Calculated properties

1. trigonal RbNaHgF6 (P312): DFT (PBEsol) unit cell volume (Z = 1) 174.9 Å³
2. Ta2WFe (P4/mmm): r2SCAN meta-GGA volume of the unit cell 62.88 Å³, number of atoms in the cell 4
3. orthorhombic Sr2SnPbO6 (Pmm2): DFT (PBEsol) unit cell volume 144.1 Å³, number of atoms in the cell 10
4. orthorhombic vanadium monosulfide (VS) (Pnma): CHGNet 0.3.0 (machine-learned potential) volume of the unit cell (Z = 4) 108.0 Å³
5. tetragonal In2GaPSb2 (I-4m2): PET-MAD-S 1.6 (machine-learned potential) cell volume V 356.4 Å³, number of atoms in the cell 12
6. Nb2TaMo (Fm-3m): SevenNet-l3i5 (machine-learned potential) volume of the unit cell 280.8 Å³, number of formula units Z 4, volume per atom 17.55 Å³
7. triclinic AlTeI7 (P-1): r2SCAN+D4 volume of the unit cell 775.6 Å³, number of atoms in the cell 18
8. Mg3PdZn (C2/m): PET-OMat-S (machine-learned potential) cell volume V 360.3 Å³, number of atoms in the cell 20, volume per atom 18.02 Å³